First-principles data

C12H24Cl2CuN4O18Sr2 (P-1)
functional: r2SCAN+rVV10
μ_0M_s: 0.018 T

Co3TeO8 (R-3m)
functional: r2SCAN+U
density of states at the Fermi level with spin-orbit coupling: 0.05 per eV per atom

AgNb2PS10 (C2/c)
functional: r2SCAN+rVV10 shifted to the HSE06 gap
long-wavelength limit of the optical refractive index n∞: 2.62
electronic contribution to the dielectric constant: 6.87
refractive index at 589 nm: 2.84
birefringence Δn at long wavelengths: 0.239
refractive-index anisotropy at 589 nm: 0.361
energy at which direct absorption first reaches 1 per micrometre: 2.48 eV

Rb2HfBr4F2 (C2/m)
functional: r2SCAN+rVV10
energy offset between the first and second valence bands: 0.19 eV

LaPt2Al5 (Immm)
functional: r2SCAN
resistivity × MFP, worst axis: 21.1 ×10⁻¹⁶ Ω m²

Ba2YGaTe5 (Cmc21), Ga_Y, in the growth limit that most favours this defect
functional: r2SCAN+rVV10 with HSE06 band edges
E_form at the VBM (q = +2): 1.07 eV
E_form at the VBM (q = +1): 1.26 eV
E_form at the VBM (q = 0): 0.85 eV
E_form at the VBM (q = -1): 2.07 eV
E_form at the VBM (q = -2): 3.29 eV

GdScH2Br4 (P-6m2)
functional: r2SCAN+rVV10
ΔE to next VB (same spin): 0.51 eV

SrSiTeO6 (P312)
functional: r2SCAN
effective mass of electrons in the (001) plane: 0.49 m_e
me* along c: 0.88 m_e